Simulation summary

At the r²SCAN+U+rVV10 level, CoTcCl$_{6}$ (space group R3, No. 146) shows a maximum magnetic moment on an individual atom of 2.64 μB, a magnetic polarization J of 0.00 T and an energetic preference for ferromagnetism over the lowest-lying alternative ordering of -18 meV per magnetic atom.
At the PBE+U level, Rb2Cr3O6 (space group P-31m) shows an atomic volume of 14.1 A^3/atom.
According to r²SCAN+U, NiFe$_{5}$O$_{8}$ (space group P2/m, No. 10) has a maximum magnetic moment on an individual atom of 3.92 μB, a magnetic polarization J of 0.15 T and an energetic preference for ferromagnetism over the lowest-lying alternative ordering of -162 meV per magnetic atom.
At the r²SCAN level, ZrVN (space group P4/nmm, No. 129) shows an E$_{form}$ of -1.36 eV/atom.